DFT results

Au2Mn (I4/mmm) was studied in DFT (r2SCAN), where its lowest zone-centre optic mode frequency (negative when imaginary) equals 100.8 cm⁻¹. Within hybrid DFT (HSE06), GaAlN2 (P3m1) is found to have an n-type Fermi surface complexity factor Nv*K* from HSE06 of 1, a me* (HSE06, lightest direction) of 0.26 m_0, a maximum eigenvalue of the electron effective mass tensor at the HSE06 level of 0.26 m_0, a smallest HSE06 direct gap between the first and second conduction bands near the band edge of 2.7 eV, an assured electron complexity factor (HSE06) of 1 and an assured m*_DOS,e (HSE06) of 0.26 m_0. Zr2PtH2 (I4/mmm) was studied in hybrid DFT (HSE06), where its volume equals 12.9 Å3/atom. perovskite LaLuO3(001) grown on tetragonal CuAlSe2(101) was studied in r²SCAN+rVV10, where its work of separation (WoS) equals 1.59 J m⁻², its minimum atom–atom distance between film and substrate equals 1.73 Å and its potential step due to the interface dipole equals -2.07 eV. The (010) surface plane of Al6CuNiPt2 (Cm) (8.3 Å film) was studied in hybrid DFT (HSE06) (remark: doubtful: it includes the strain energy of another functional's geometry), where its γ_surf equals 1.54 J m⁻². Within MS-B86bl, Ni5Pt (P-6m2) (-0.75% biaxial strain in the (0001) plane) is found to have a volume of 11.6 Å3/atom. BiLa6Sb2As3 (C2/m) was studied in r²SCAN+rVV10, where its single-crystal elastic constant C11 equals 142 GPa, its single-crystal elastic constant C12 equals 22.6 GPa, its single-crystal elastic constant C13 equals 25.0 GPa, its single-crystal elastic constant C22 equals 109 GPa, its single-crystal elastic constant C23 equals 56.9 GPa and its single-crystal elastic constant C33 equals 107 GPa. BeLi2F4 (R-3) was studied in r²SCAN shifted to the HSE06 gap, where its lowest photon energy with direct absorption coefficient α_dir ≥ 1 μm⁻¹ equals 10.27 eV, its calculated energy difference ΔE (absorption onset minus band gap) equals 0.22 eV, its lowest photon energy with direct absorption coefficient α_dir ≥ 10 μm⁻¹ equals 10.78 eV, its coefficient of direct absorption for 589 nm light equals 0.00 per μm and its ideal PCE at 0.5 μm absorber thickness (direct transitions only) equals 0.0 %. Within DFT (r2SCAN), TaO2 (I4_1/a) is found to have a band gap pressure coefficient of 3.2 meV/GPa, a calculated ∂Eg/∂(ln V) of -0.83 eV, a calculated dE_g^dir/d ln V of -0.28 eV and an inverse volume compressibility of 264 GPa. The 119Sn Mössbauer parameters of SnAuMg2 (P4/mmm) was studied in DFT (r2SCAN), where its isomer shift at Sn nuclei (CaSnO3 or SnO2 standard) equals 2.50 mm/s, its QS(Sn) equals 0.44 mm/s, its tin electric field gradient (Vzz) equals -5.36 ×10²¹ V/m² and its EFG asymmetry parameter η at the Sn site equals 0.00. Ga2AuIrBa (P4/mmm) was studied in DFT (r2SCAN), where its lightness (L*) equals 70, its CIELAB a* equals 2, its colour coordinate b* equals -3 and its chroma in the CIE L*a*b* colour space equals 3. Ba2Sb2Se5 (P21) was studied in r²SCAN+rVV10, where its volume equals 31.4 Å3/atom. V_Ag in SnAg2Te2S (Cmc2_1) (in the growth that favours it most) was studied in r²SCAN+rVV10 with HSE06 band edges, where its E_form (EF at midgap) equals 0.34 eV. Mo3RbSe3 (P6_3/m) was studied in DFT (r2SCAN), where its rubidium electric field gradient (Vzz) equals 2.40 ×10²¹ V/m², its EFG asymmetry parameter η at the Rb site equals 0.00, its absolute value of the nuclear quadrupole coupling constant of rubidium equals 7.74 MHz, its highest Rb NQR frequency equals 3.87 MHz, its molybdenum electric field gradient (Vzz) equals -6.48 ×10²¹ V/m² and its EFG asymmetry parameter η at the Mo site equals 0.73. Within hybrid DFT (HSE06), the (001) surface plane of WSr3O6 (P2_1/c) (O termination above O and SrW, from the bulk band edges) is found to have a surface ionization potential of 6.33 eV. ilmenite-type ZnSnO3 (R-3) was studied in DFT (r2SCAN), where its E_above_hull equals 55 meV/atom, its atomization energy per atom equals 4.37 eV per atom, its mass density equals 6.76 g/cm3 and its formation energy E_f calculated with spin–orbit coupling (SOC) equals -1.716 eV per atom. InRh2Ca8 (C2) was studied in DFT (r2SCAN), where its plasma frequency equals 2.21 eV, its rms band velocity at the Fermi level equals 2.97 ×10⁵ m/s, its ρλ equals 32.4 ×10⁻¹⁶ Ω m², its minimum plasma frequency equals 1.80 eV, its highest plasma frequency ωp in any direction equals 2.60 eV and its ρ0λ along the best axis equals 25.5 ×10⁻¹⁶ Ω m². Within r²SCAN+rVV10, RuLa4SeS2 (P2/m) is found to have a reflectivity (450 nm) of 35 %, a reflectivity (550 nm) of 35 %, a reflectivity (633 nm) of 32 % and a reflectivity (650 nm) of 33 %. Within DFT (r2SCAN), IrRh3Ca2As4 (P-4m2) is found to have an abs. cross section per particle volume (small sphere in water, 400–700 nm) of 24 μm²/μm³ and an abs. cross section per particle volume (small sphere in water, 700–1350 nm) of 6.4 μm²/μm³. TaTiO4 (I4_1md) (at 300 K) was studied in r²SCAN+U, where its 100 × F_cubic/F_harmonic at classical thermal displacements equals 15, its four-phonon percentage of the total scattering rate of heat-carrying phonons equals 7 and its percentage contribution of tunneling to thermal conductivity equals 5. Within r²SCAN+rVV10, NiPS3 (C2/m) (at 600 K) is found to have a lattice component of thermal conductivity (κl) of 4.5 W/m-K, an isotopically pure lattice thermal conductivity of 4.5 W/m-K, a lattice contribution to the thermal conductivity with 100 nm grains of 3.2 W/m-K, a lattice thermal diffusivity of 2.1 mm²/s, a CV of 2.14 MJ/(m³ K) and an anharmonic phonon line width in % of frequency (heat-capacity-weighted average) of 2.5. Within DFT (r2SCAN), ZnCu2SiS2Se2 (P1) is found to have a volume of 19.5 Å3/atom. the cubic CsH(111)/monoclinic MgWO4(010) heterointerface was studied in r²SCAN+rVV10 with HSE06 band edges, where its band offset VBM(CsH) − VBM(MgWO4) equals 4.26 eV and its band offset CBM(CsH) − CBM(MgWO4) equals 2.67 eV. Within DFT (r2SCAN), PuLa2N4 (Pbam) is found to have a lanthanum electric field gradient (Vzz) of 10.7 ×10²¹ V/m², an EFG asymmetry parameter η at the La site of 0.98, an absolute value of the nuclear quadrupole coupling constant of lanthanum of 53.2 MHz and a highest La NQR frequency of 10.2 MHz. Within r²SCAN+rVV10, Hf(0001) on HfO2(111) (baddeleyite structure) (remark: this method failed a lab check: a work of adhesion's change between two substrates) is found to have an interfacial cleavage energy of 2.29 J m⁻², a work of adhesion Wad (at most 2γ_metal) of 2.29 J m⁻² and a contact angle of 87 degrees. Within DFT (r2SCAN), Zr2HfP2 (P4/mbm) is found to have an imaginary part of the interband dielectric function at 0.5 eV of 62, an imaginary part of the interband dielectric function at 0.75 eV of 51, an imaginary part of the interband dielectric function at 1 eV of 46, an imaginary part of the interband dielectric function at 1.25 eV of 36, an imaginary part of the interband dielectric function at 1.5 eV of 26 and an imaginary part of the interband dielectric function at 2 eV of 15. C4H8AgNO4S2 (P21/c) was studied in r²SCAN+SOC, where its spin-orbit-induced spin splitting in the valence band equals 0.00 meV, its valence-band spin-splitting coefficient α equals 0.00 eV Å, its spin-orbit-induced spin splitting in the conduction band equals 0.00 meV and its k-linear conduction-band spin-splitting coefficient equals 0.00 eV Å. NbBaF6 (R-3m) was studied in DFT (r2SCAN), where its me* in the ab plane equals 7.2 m_0 and its electron effective mass along c equals 8.5 m_0. fluorite-type PrH2(110) grown on orthorhombic PbO(100) was studied in r²SCAN+rVV10 (remark: this method failed a lab check: work of separation), where its work of separation (WoS) equals 0.55 J m⁻². GaAl14Ge (Amm2) was studied in DFT (r2SCAN), where its Ga 4s electron count per atom (filled states) equals 1.2, its band center ε_4s − EF of occupied Ga states equals -5.70 eV, its Ga 4p electron count per atom (filled states) equals 2.1, its band center ε_4p − EF of occupied Ga states equals -4.55 eV, its Al 3p electron count per atom (filled states) equals 2.0 and its band center ε_3p − EF of occupied Al states equals -4.62 eV. BiGa2O6As (C2/c) was studied in DFT (r2SCAN), where its Ga 4p electron count per atom (filled states) equals 0.8, its DOS-weighted average of E − E_VBM over occupied Ga 4p states equals -4.03 eV, its As 4s electron count per atom (filled states) equals 1.4, its DOS-weighted average of E − E_VBM over occupied As 4s states equals -7.27 eV, its As 4p electron count per atom (filled states) equals 1.7 and its DOS-weighted average of E − E_VBM over occupied As 4p states equals -3.99 eV. AlNi2Fe2 (R-3m) was studied in SevenNet-0 (machine-learned potential), where its lowest zone-centre optic mode frequency (negative when imaginary) equals 159.1 cm⁻¹.